SnAu2Mg7 (I4/mmm, no. 139) by r²SCAN with spin-orbit coupling => r²SCAN bandgap Eg with SOC 0.00 eV